Computed values

formula & symmetry & system & method & remark & result \\
\hline
BiSb7Te12 & C2/m & interstitial Bi, in the growth that favours it most & r2SCAN+rVV10 with HSE06 band edges & further charges may be stable & defect formation energy ΔHD,q (q = +3, EF = EV) 1.27 eV; defect formation energy ΔHD,q (q = +2, EF = EV) 1.75 eV; defect formation energy ΔHD,q (q = +1, EF = EV) 2.22 eV; defect formation energy ΔHD,q (q = 0, EF = EV) 2.71 eV \\
RuNiIr & I4mm & - & r²SCAN & - & theoretical density 15.17 g/cm³; mean nearest-neighbor separation 2.589 Å; a-axis lattice constant 2.675 Å; c-axis length 10.76 Å; mean Ir-site bond distance (CN = 12) 2.640 Å \\
amorphous indium-oxygen (40 at.% In and 60 at.% O) & - & Ca substitutional on In (Ca_In), ⟨…⟩ over sites & HSE06 & this method missed its lab check; a learned potential made the glass; only 2 of 6 sites gave a value & vertical defect level above Ev, charge state -1 to 0 0.04 eV; energy separation from the vertical -1 → 0 level up to the conduction band edge 2.07 eV \\
YSeF & P-6m2 & - & r2SCAN shifted to the HSE06 gap & - & refractive index in the long-wavelength limit 2.40; electronic part of the relative permittivity (εel) 5.75; refractive index at a wavelength of 589 nm 2.56; Δn(λ → ∞) 0.085; birefringence value (Δn) at λ = 589 nm 0.053; absorption threshold for vertical transitions at α = 1 μm⁻¹ 2.35 eV \\
orthorhombic Cd4HgS4Te & Imm2 & +2% (001) biaxial strain & r²SCAN & - & lowest Γ-point phonon frequency excluding acoustic modes (imaginary reported as negative) 29.04 1/cm \\
cubic Pt7Au & Fm-3m & - & r²SCAN & - & net spin moment 0.0 μ_B/atom \\
tetragonal RhIr4 & I4/m & - & r²SCAN & metallic, and in good metals electrons carry most of the heat & bulk modulus divided by modulus of rigidity 1.61; speed of sound (longitudinal) 5.66 km s⁻¹; transverse sound velocity 3.30 km s⁻¹; average acoustic velocity 3.66 km s⁻¹; characteristic Debye temperature Θ 451 K; κL,min 1.2 W/m-K \\
monoclinic Pu2BrCl5 & Pm & - & r2SCAN+rVV10 & - & E_f -2.4 eV atom⁻¹ \\
Na2Hf(OH)6 & R-3 & (01-12) surface, ending in H over O and Na & r2SCAN+rVV10 & - & unoccupied surface-state depth (Ec − Ess) 0.50 eV; average surface stress (fxx + fyy)/2 (positive in tension) 0.3 N/m \\
tetragonal NiCuSn & P4_2/mmc & - & r²SCAN & - & interband imaginary permittivity ε″ at 0.5 eV 24; interband imaginary permittivity ε″ at 0.75 eV 25; interband imaginary permittivity ε″ at 1 eV 21; interband imaginary permittivity ε″ at 1.25 eV 12; interband imaginary permittivity ε″ at 1.5 eV 6.9; interband imaginary permittivity ε″ at 2 eV 12 \\
Sr4PtO6 & R-3c & - & r²SCAN & - & E_hull 0.0 meV/atom; atomization energy per atom 5.21 eV atom⁻¹; theoretical density 6.52 g/cm³; formation energy with SOC -2.496 eV atom⁻¹ \\
cubic CaPt4Ge12 & Im-3 & - & r²SCAN & - & bulk modulus K 113 GPa \\
hexagonal LaCo2Al & P6_3/mmc & - & r2SCAN + spin-orbit coupling & - & orbital magnetic moment of cobalt with spins along c 0.056 μ_B; Co orbital magnetic moment (spin quantization axis along a) 0.077 μ_B \\
hexagonal InCu & P6_3/mmc & under an applied pressure of 10 GPa & LDA & without LO-TO splitting & highest optical phonon frequency at Γ 301 1/cm \\
amorphous La2O3 & - & P on La's site & HSE06 & this method failed its lab check; a learned potential made the glass; the carrier often lies away from the defect & σ of ε(+2/+1) − E_VBM over sites 0.04 eV; σ of ε(+1/0) − E_VBM over sites 0.29 eV; σ of ε(0/-1) − E_VBM over sites 0.35 eV \\
monoclinic Zr2CuGa3 & Cm & - & r²SCAN & - & C11 241 GPa; C12 100 GPa; C13 40.3 GPa; C22 202 GPa; C23 103 GPa; C33 226 GPa \\